First-principles data

Si-I, complex formed by substitutional bismuth and substitutional tin
functional: DFT-HSE06
complex binding energy for Bi_Si^+ + Sn_Si^0 → (Bi_Si–Sn_Si)^+ (> 0 is attractive): 0.00 eV

zinc-blende ZnSe (F-43m, no. 216), complex formed by substitutional indium on the zinc site and the hydrogen interstitial
functional: DFT-HSE06
complex binding energy for E_F at the VBM (> 0 is attractive): -0.50 eV
complex binding energy for E_F at midgap (> 0 is attractive): -0.20 eV
complex binding energy for E_F at the CBM (> 0 is attractive): 0.81 eV
complex binding energy for neutral pair from neutral constituents (> 0 is attractive): 2.02 eV